DFT results

BiTaS4 (C2/m) by rev-vdW-DF2 => volume of the conventional unit cell 279.5 Å³, number of formula units Z 2, volume per atom 23.29 Å³
Cu3 Hf1 O5 (P2_1, no. 4) by r²SCAN => unit cell volume (Z = 8) 773.3 Å³
CrBiO4 (C2/c) by PET-OMat-S (machine-learned potential) => volume of the unit cell (Z = 4) 314.4 Å³, volume per atom 13.10 Å³
Fe2 Mn1 Sc2 (Pmmn, no. 59) by r²SCAN => cell volume V 167.9 Å³, number of formula units Z 2, volume per atom 16.79 Å³
Cu1 Lu1 O2 (P6_3/mmc, no. 194) by r²SCAN => conventional cell volume 115.7 Å³, number of formula units Z 2, volume per atom 14.47 Å³
Mg1 Se3 Sn1 Zn1 (P3m1, no. 156) by PET-OMat-S (machine-learned potential) => unit cell volume (6 atoms) 136.2 Å³, volume per atom 22.70 Å³
TaSi3C3Sn (Pmm2) by GGA-PBE => volume of the conventional unit cell 119.0 Å³, number of atoms in the cell 8
Cd1 P2 S6 Zn1 (C2, no. 5) by r²SCAN+rVV10 => unit-cell volume 416.6 Å³, number of formula units Z 2
monoclinic dysprosium niobate by r²SCAN => cell volume (Z = 4) 297.0 Å³, volume per atom 12.38 Å³
Zn3Ga (P-1) by GGA-PBEsol => volume of the unit cell (4 atoms) 60.43 Å³, volume per atom 15.11 Å³
MgS2 (Pnnm) by r²SCAN => volume of the unit cell 116.6 Å³, number of formula units Z 2
Cs4 O3 Zn1 (C2/c, no. 15) by GGA-PBE => unit cell volume (Z = 4) 904.0 Å³